DFT results

Within r2SCAN meta-GGA, Ti3InCN in P-3m1 is found to have a bulk elastic modulus of 169 GPa.
Within r2SCAN meta-GGA, ZnPt12Y3 in P4/mmm, No. 123 is found to have a mean imaginary dielectric constant ε₂ due to interband transitions at wavelengths of 800 to 2500 nm of 37.